First-principles data

PbSe in I-43m
functional: DFT (PBEsol)
volume of the unit cell: 856.3 Å³
number of formula units Z: 8
volume per atom: 53.52 Å³

monoclinic MgO6V2 in C2/m
functional: DFT (PBEsol)
volume of the unit cell: 237.2 Å³
number of atoms in the cell: 18

MgB in Cmcm
functional: r2SCAN meta-GGA
volume of the unit cell: 98.08 Å³
number of atoms in the cell: 8
volume per atom: 12.26 Å³

triclinic Cd7Ga8P8S8Sn in P1
functional: r²SCANh
volume of the unit cell (Z = 1): 722.9 Å³

CsLuSi4Te10 in I-4
functional: r2SCAN meta-GGA
volume of the unit cell (Z = 2): 1548 Å³
volume per atom: 48.37 Å³

Sr2Cl2BrI in R3m
functional: DFT (PBE)
volume of the unit cell (hexagonal axes, 18 atoms): 641.6 Å³

orthorhombic LaLiS2 in Cmmm
functional: HSE06 hybrid DFT
volume of the unit cell (Z = 4): 382.2 Å³

tetragonal Pt2V in I4/mmm
functional: r2SCAN meta-GGA
volume of the unit cell (Z = 2): 88.42 Å³

cubic C7NTi8 in Fm-3m
functional: r2SCAN meta-GGA
volume of the unit cell (Z = 4): 642.6 Å³
volume per atom: 10.04 Å³

cubic Ga12MgY4 in Im-3m
functional: r²SCAN+rVV10
volume of the unit cell (Z = 2): 652.1 Å³

cubic HgPd7 in Fm-3m
functional: DFT (PBEsol)
volume of the unit cell (Z = 4): 483.4 Å³
volume per atom: 15.11 Å³

monoclinic CoCu5 in C2/m
functional: EAM (force field)
volume of the unit cell: 140.5 Å³
number of atoms in the cell: 12

monoclinic Ca3Ge5P6Sn in Cm
functional: rev-vdW-DF2
volume of the unit cell (30 atoms): 645.6 Å³
volume per atom: 21.52 Å³

cubic Cr4GaNiS8 in F-43m
functional: DFT (PBEsol)
volume of the unit cell (56 atoms): 918.8 Å³
volume per atom: 16.41 Å³

monoclinic AlInO3 in Cm
functional: SevenNet-l3i5 (machine-learned potential)
volume of the unit cell (Z = 4): 236.4 Å³

orthorhombic Ti3W in Cmcm
functional: r2SCAN meta-GGA
volume of the unit cell (16 atoms): 264.5 Å³

tetragonal NbO8VY2 in I-4m2
functional: r2SCAN meta-GGA
volume of the unit cell (Z = 2): 335.0 Å³

orthorhombic As2Zn in Pna2_1
functional: PET-OMat-S+D3(BJ) (machine-learned potential)
volume of the unit cell (12 atoms): 280.6 Å³

tetragonal Fe2Si2Th in I4/mmm
functional: r2SCAN meta-GGA
volume of the unit cell (10 atoms): 164.3 Å³

CoPtNi2 in Pmmm
functional: SevenNet-l3i5 (machine-learned potential)
volume of the unit cell: 48.83 Å³
number of formula units Z: 1

CaPdAgZn in R3m
functional: DFT (PBEsol)
volume of the unit cell (hexagonal axes): 241.2 Å³
number of atoms in the cell: 12
volume per atom: 20.10 Å³

hexagonal CIr4Os5 in P-6m2
functional: r2SCAN meta-GGA
volume of the unit cell: 132.9 Å³
number of formula units Z: 1

tetragonal CMn2 in I4/mcm
functional: HSE03
remark: doubtful: it relaxed to a cell whose proportions differ from the given one's by over 8%
volume of the unit cell (12 atoms): 131.8 Å³

orthorhombic Co3F10K in Pma2
functional: PBE+U
volume of the unit cell (Z = 2): 351.7 Å³